{"compound": "Bi2MgO6(100) [P42/mnm]/HfZrO4(001) [P21] [ferroelectric hafnia (100)]", "method": "r2SCAN+rVV10 with HSE06 band edges", "VBO (Bi2MgO6 relative to HfZrO4) [eV]": -0.382, "CBO (Bi2MgO6 relative to HfZrO4) [eV]": -5.03}
{"compound": "HfSe3(001) [P21/m]/Si3Ge(112) [P-4m2] [diamond structure (110)]", "method": "r2SCAN+rVV10 with HSE06 band edges", "VBO (HfSe3 relative to Si3Ge) [eV]": -0.39, "CBO (HfSe3 relative to Si3Ge) [eV]": -0.38}
{"compound": "F-43m CuI(110) on F-43m ZnTe(110)", "method": "r2SCAN+rVV10", "remark": "not checked against measurements", "VBO (CuI relative to ZnTe) [eV]": 0.43, "CBO (CuI relative to ZnTe) [eV]": 0.38}
{"compound": "P21/c Ca3WO6(10-1) on P-4m2 AlInAs2(112) [zincblende (110)]", "method": "r2SCAN+rVV10 with HSE06 band edges", "VBO (Ca3WO6 relative to AlInAs2) [eV]": -3.18, "CBO (Ca3WO6 relative to AlInAs2) [eV]": 0.05}
{"compound": "R-3m SnSb2Te4(0001) on C2/c BiVO4(010)", "method": "r2SCAN+rVV10 with HSE06 band edges", "VBO (SnSb2Te4 relative to BiVO4) [eV]": 2.65}
{"compound": "BaAu2O4(110) [I41/a]/RbAu(110) [Pm-3m]", "method": "r2SCAN+rVV10 with HSE06 band edges", "VBO (BaAu2O4 relative to RbAu) [eV]": -0.900, "CBO (BaAu2O4 relative to RbAu) [eV]": 1.92}
{"compound": "Ge2Sb2Te5(0001) [P-3m1]/PbSe(111) [Fm-3m]", "method": "r2SCAN+rVV10 with HSE06 band edges", "VBO (Ge2Sb2Te5 relative to PbSe) [eV]": -0.377}
{"compound": "Ga2AsP(112) [P-4m2] [zincblende (110)]/Si(110) [Fd-3m], coincidence cell 2", "method": "r2SCAN+rVV10", "remark": "not checked against measurements", "VBO (Ga2AsP relative to Si) [eV]": -0.07, "CBO (Ga2AsP relative to Si) [eV]": 0.58}
{"compound": "MgGeAs2(100) [I-42d]/AlGaAs2(001) [P-4m2] [zincblende (100)], coincidence cell 3", "method": "HSE06 hybrid DFT", "remark": "not checked against measurements", "VBO (MgGeAs2 relative to AlGaAs2) [eV]": -0.08, "CBO (MgGeAs2 relative to AlGaAs2) [eV]": -0.32}
{"compound": "Pnma InSbS3(001) on Pm-3m SrTiO3(100)", "method": "r2SCAN+rVV10 with HSE06 band edges", "VBO (InSbS3 relative to SrTiO3) [eV]": 0.407, "CBO (InSbS3 relative to SrTiO3) [eV]": -0.776}
{"compound": "GaP(110) [F-43m]/CuRhO2(10-14) [R-3m]", "method": "r2SCAN+rVV10 with HSE06 band edges", "VBO (GaP relative to CuRhO2) [eV]": 0.507, "CBO (GaP relative to CuRhO2) [eV]": 0.428}
{"compound": "SrO(100) [Fm-3m]/AlNbO4(20-1) [C2/m], coincidence cell 2", "method": "r2SCAN+rVV10 with HSE06 band edges", "VBO (SrO relative to AlNbO4) [eV]": 0.723, "CBO (SrO relative to AlNbO4) [eV]": 0.382}
{"compound": "AlN(11-20) [P63mc]/YScO3(110) [Pnma]", "method": "r2SCAN+rVV10 with HSE06 band edges", "VBO (AlN relative to YScO3) [eV]": 1.07, "CBO (AlN relative to YScO3) [eV]": 0.415}
{"compound": "CaNb2O6(100) [Pbcn]/Au2O3(010) [Fdd2]", "method": "r2SCAN+rVV10 with HSE06 band edges", "VBO (CaNb2O6 relative to Au2O3) [eV]": -0.45, "CBO (CaNb2O6 relative to Au2O3) [eV]": 2.34}
{"compound": "P42/nmc HfO2(100) on F-43m ZnS(100)", "method": "r2SCAN+rVV10 with HSE06 band edges", "VBO (HfO2 relative to ZnS) [eV]": -2.04, "CBO (HfO2 relative to ZnS) [eV]": 0.860}
{"compound": "R-3m RbLuSe2(0001) on F-43m GaAs(111)B", "method": "r2SCAN+rVV10 with HSE06 band edges", "VBO (RbLuSe2 relative to GaAs) [eV]": 0.0512, "CBO (RbLuSe2 relative to GaAs) [eV]": 1.40}
{"compound": "Sr3GaN3(0001) [P63/m]/YOF(0001) [R-3m]", "method": "r2SCAN+rVV10 with HSE06 band edges", "VBO (Sr3GaN3 relative to YOF) [eV]": 3.29, "CBO (Sr3GaN3 relative to YOF) [eV]": -1.95}
{"compound": "P42/mnm GeO2(100) on R-3 ZnPtF6(11-20)", "method": "r2SCAN+rVV10 with HSE06 band edges", "VBO (GeO2 relative to ZnPtF6) [eV]": 0.50, "CBO (GeO2 relative to ZnPtF6) [eV]": -0.02}
{"compound": "ZrO2(001) [P42/nmc]/Sc4C3(100) [I-43d]", "method": "r2SCAN+rVV10 with HSE06 band edges", "VBO (ZrO2 relative to Sc4C3) [eV]": -4.47, "CBO (ZrO2 relative to Sc4C3) [eV]": 0.26}
{"compound": "AgAlSe2(110) [I-42d]/AgGaSe2(110) [I-42d], coincidence cell 2", "method": "HSE06 hybrid DFT", "remark": "not checked against measurements", "VBO (AgAlSe2 relative to AgGaSe2) [eV]": -0.27, "CBO (AgAlSe2 relative to AgGaSe2) [eV]": 0.64}
{"compound": "GdAlO3(001) [Pnma]/BaMg2As2(10-11) [P-3m1]", "method": "r2SCAN+rVV10 with HSE06 band edges", "remark": "4f levels left out", "VBO (GdAlO3 relative to BaMg2As2) [eV]": -3.21, "CBO (GdAlO3 relative to BaMg2As2) [eV]": 2.05}
{"compound": "SnSe2(0001) [P-3m1]/MgSe2(110) [Pa-3], coincidence cell 2", "method": "r2SCAN+rVV10 with HSE06 band edges", "VBO (SnSe2 relative to MgSe2) [eV]": -0.190, "CBO (SnSe2 relative to MgSe2) [eV]": -1.59}
{"compound": "CaHI(001) [P4/nmm]/Ge(100) [Fd-3m]", "method": "r2SCAN+rVV10 with HSE06 band edges", "VBO (CaHI relative to Ge) [eV]": -1.88, "CBO (CaHI relative to Ge) [eV]": 1.36}
{"compound": "Pnnm CaCl2(100) on Cm B4C(010)", "method": "r2SCAN+rVV10 with HSE06 band edges", "VBO (CaCl2 relative to B4C) [eV]": -2.20, "CBO (CaCl2 relative to B4C) [eV]": 1.06}